Computed values

| crystal | case | method | remark | trap level σ over sites (vertical transition 0 → +1, energies from Ev) [eV] |
|---|---|---|---|---|
| amorphous Ta2O5 | Cl atom occupying an O site | hybrid DFT (HSE06) | this method missed its lab check; a learned potential made the glass | 0.14 |